We ran r2SCAN with independent particles and HSE06's gap on orthorhombic MgZnO2 [Pna2_1] and found that its Abbe number is 28.8, its polarization anisotropy of the absorption onset is 0.03 eV, its high-frequency dielectric constant ε_∞ in the independent-particle approximation is 3.12, its maximum theoretical power conversion efficiency (PCE) of a solar absorber layer 500 nm thick is 0.1 % and its α(589 nm) is 0.00 per μm.